Calculated properties

ZnSnO3, sheet, two layers, parallel, O over a deeper O
functional: r2SCAN+D3(BJ)
binding energy per unit area between the two layers: 0.466 J m⁻²